First-principles data

* NiAs-type magnesium selenide (MgSe) [P63/mmc]: DFT-r2SCAN heat capacity at constant volume (50 K) 12.2 J/(mol K), heat capacity at constant volume (100 K) 30.6 J/(mol K), heat capacity at constant volume (200 K) 43.4 J/(mol K), heat capacity at constant volume (298 K) 46.8 J/(mol K), heat capacity at constant volume (600 K) 49.0 J/(mol K), heat capacity at constant volume (1000 K) 49.6 J/(mol K) [observed: MgSe (rock salt, Fm-3m): heat capacity = 47.98 J/(mol K) (298 K)]
* orthorhombic ordered Co2Si0.5Ge0.5 [Pmc21]: PBEsol+DMFT electronic specific-heat coefficient γ 15.504 mJ/(mol K²)